Calculated properties

2H-WSe2, gallium replacing tungsten, in the growth that favours it most by r2SCAN+rVV10 with HSE06 band edges (remark: further charges may be stable) → formation energy with Fermi level at valence band top (charge +1) 3.75 eV, formation energy with Fermi level at valence band top (charge 0) 3.53 eV, formation energy with Fermi level at valence band top (charge -1) 4.09 eV
CdSiP2 (space group I-42d), silicon-site vacancy, in the growth that favours it most by r2SCAN with HSE06 band edges → formation energy with Fermi level at valence band top (charge +2) 0.94 eV, formation energy with Fermi level at valence band top (charge +1) 1.58 eV, formation energy with Fermi level at valence band top (charge 0) 2.21 eV, formation energy with Fermi level at valence band top (charge -1) 4.07 eV, formation energy with Fermi level at valence band top (charge -3) 7.59 eV, formation energy with Fermi level at valence band top (charge -4) 9.41 eV
KCaF3 (space group Pnma), hydrogen interstitial defect, in the growth that favours it most by r2SCAN with HSE06 band edges → formation energy with Fermi level at valence band top (charge +1) -3.53 eV, formation energy with Fermi level at valence band top (charge 0) 3.35 eV, formation energy with Fermi level at valence band top (charge -1) 8.80 eV
AuOF (space group R-3), nitrogen replacing oxygen, in equilibrium with the phases into which the crystal would decompose by r2SCAN with HSE06 band edges → formation energy with Fermi level at valence band top (charge 0) 3.18 eV, formation energy with Fermi level at valence band top (charge -1) 5.75 eV
Sr3P6O6N8 (space group P-3), F on O's site, in equilibrium with the phases into which the crystal would decompose by r2SCAN with HSE06 band edges (remark: further charges may be stable) → formation energy with Fermi level at valence band top (charge +1) -0.30 eV, formation energy with Fermi level at valence band top (charge 0) 3.11 eV, formation energy with Fermi level at valence band top (charge -1) 5.78 eV
Cu2CdSnTeSe3 (space group Cm), hydrogen interstitial defect, in the growth that favours it most by r2SCAN+rVV10 with HSE06 band edges (remark: further charges may be stable) → formation energy with Fermi level at valence band top (charge +1) 1.17 eV, formation energy with Fermi level at valence band top (charge -1) 2.33 eV
SrSc2(SeO3)4 (space group P-1), chlorine replacing oxygen, site 2i at 0.15 0.65 0.9, in the growth that favours it most by r2SCAN with HSE06 band edges → formation energy with Fermi level at valence band top (charge +1) -0.83 eV, formation energy with Fermi level at valence band top (charge 0) 1.99 eV, formation energy with Fermi level at valence band top (charge -1) 5.16 eV
2H-MoS2, aluminum replacing molybdenum, in the growth that favours it most by r2SCAN+rVV10 with HSE06 band edges (remark: further charges may be stable) → formation energy with Fermi level at valence band top (charge +1) 3.67 eV, formation energy with Fermi level at valence band top (charge 0) 3.32 eV, formation energy with Fermi level at valence band top (charge -1) 3.74 eV
La2Si2O7 (space group P1), magnesium replacing lanthanum, site 1a at 0.06 0.53 0.48, in the growth that favours it most by r2SCAN with HSE06 band edges (remark: further charges may be stable) → formation energy with Fermi level at valence band top (charge +1) 2.45 eV, formation energy with Fermi level at valence band top (charge 0) 2.38 eV, formation energy with Fermi level at valence band top (charge -1) 3.56 eV
YAg2GaS4 (space group P1), silicon replacing gallium, site 1a at 0.97 0.58 0.57, in the growth that favours it most by r2SCAN with HSE06 band edges → formation energy with Fermi level at valence band top (charge +1) -0.50 eV, formation energy with Fermi level at valence band top (charge 0) 0.88 eV, formation energy with Fermi level at valence band top (charge -1) 2.05 eV
Zn4Se3S (space group R3m), selenium-site vacancy, site 3a at 0 0 0.81, in the growth that favours it most by r2SCAN with HSE06 band edges (remark: further charges may be stable) → formation energy with Fermi level at valence band top (charge +2) -0.41 eV, formation energy with Fermi level at valence band top (charge +1) 1.29 eV, formation energy with Fermi level at valence band top (charge 0) 2.08 eV, formation energy with Fermi level at valence band top (charge -1) 4.40 eV, formation energy with Fermi level at valence band top (charge -2) 6.54 eV
tetragonal SrMoO4, lanthanum replacing strontium, in the growth that favours it most by r2SCAN with HSE06 band edges (remark: further charges may be stable) → formation energy with Fermi level at valence band top (charge +1) -4.01 eV, formation energy with Fermi level at valence band top (charge 0) 0.00 eV
Zn2SnO4 (space group Cmmm), lithium replacing zinc, in the growth that favours it most by r2SCAN with HSE06 band edges (remark: further charges may be stable) → formation energy with Fermi level at valence band top (charge 0) 1.32 eV, formation energy with Fermi level at valence band top (charge -1) 2.40 eV
Mg2TiO4 (space group P4122), titanium-site vacancy, in the growth that favours it most by r2SCAN with HSE06 band edges (remark: further charges may be stable) → formation energy with Fermi level at valence band top (charge +2) 4.91 eV, formation energy with Fermi level at valence band top (charge +1) 5.43 eV, formation energy with Fermi level at valence band top (charge 0) 6.92 eV, formation energy with Fermi level at valence band top (charge -1) 8.91 eV
AgIn3P2Se2 (space group P-4m2), selenium-site vacancy, in the growth that favours it most by r2SCAN+rVV10 with HSE06 band edges (remark: further charges may be stable) → formation energy with Fermi level at valence band top (charge +2) 1.53 eV, formation energy with Fermi level at valence band top (charge +1) 1.95 eV, formation energy with Fermi level at valence band top (charge 0) 1.82 eV, formation energy with Fermi level at valence band top (charge -2) 3.40 eV
InSiTe3 (space group C2/m), indium-site vacancy, in the growth that favours it most by r2SCAN+rVV10 with HSE06 band edges (remark: further charges may be stable) → formation energy with Fermi level at valence band top (charge +3) 1.24 eV, formation energy with Fermi level at valence band top (charge +2) 1.15 eV, formation energy with Fermi level at valence band top (charge +1) 1.32 eV, formation energy with Fermi level at valence band top (charge 0) 1.91 eV, formation energy with Fermi level at valence band top (charge -1) 2.52 eV, formation energy with Fermi level at valence band top (charge -2) 2.90 eV
alpha-Al2O3 (space group R-3c), Rh on Al's site, in the growth that favours it most by r2SCAN with HSE06 band edges (remark: further charges may be stable) → formation energy with Fermi level at valence band top (charge -2) 12.73 eV, formation energy with Fermi level at valence band top (charge -3) 20.88 eV, formation energy with Fermi level at valence band top (charge -4) 28.34 eV
cubic K3Sb (space group Fm-3m), Sb vacancy, in the growth that favours it most by r2SCAN+rVV10 with HSE06 band edges → formation energy with Fermi level at valence band top (charge +3) -0.67 eV, formation energy with Fermi level at valence band top (charge +2) -0.84 eV, formation energy with Fermi level at valence band top (charge +1) -0.15 eV, formation energy with Fermi level at valence band top (charge 0) 1.30 eV
AgGeSiP3 (space group Cm), phosphorus antisite on the silicon site, in the growth that favours it most by r2SCAN with HSE06 band edges → formation energy with Fermi level at valence band top (charge 0) 1.23 eV, formation energy with Fermi level at valence band top (charge -1) 1.34 eV, formation energy with Fermi level at valence band top (charge -2) 1.96 eV, formation energy with Fermi level at valence band top (charge -3) 2.61 eV
Ag3AuSeS (space group I213), Ag vacancy, site 12b at 0.86 0 0.25, in the growth that favours it most by r2SCAN with HSE06 band edges → formation energy with Fermi level at valence band top (charge 0) 0.67 eV, formation energy with Fermi level at valence band top (charge -1) 0.70 eV
MgZnTeSe (space group R3m), tellurium antisite on the selenium site, in the growth that favours it most by r2SCAN+rVV10 with HSE06 band edges (remark: Its formation energy is below zero at every Fermi level, so either the crystal takes up this defect in bulk, or a competing phase that would limit it isn't listed) → formation energy with Fermi level at valence band top (charge 0) -0.11 eV
Li2HPO3·H2O (space group P21/c), Cl on O's site, site 4e at 0.26 0.14 0.25, in equilibrium with the phases into which the crystal would decompose by r2SCAN+rVV10 with HSE06 band edges → formation energy with Fermi level at valence band top (charge +1) -2.94 eV, formation energy with Fermi level at valence band top (charge -1) 4.55 eV
SrCaSe2 (space group P4/nmm), Li on Ca's site, in the growth that favours it most by r2SCAN+rVV10 with HSE06 band edges (remark: further charges may be stable) → formation energy with Fermi level at valence band top (charge +2) 1.46 eV, formation energy with Fermi level at valence band top (charge +1) 1.40 eV, formation energy with Fermi level at valence band top (charge 0) 1.17 eV, formation energy with Fermi level at valence band top (charge -1) 1.65 eV
ZnSO4 (space group Pnma), interstitial Li, in the growth that favours it most by r2SCAN with HSE06 band edges (remark: further charges may be stable; By its imaginary polar vibration the perfect crystal would distort at 0 K, and these numbers are for the undistorted form) → formation energy with Fermi level at valence band top (charge +1) -2.64 eV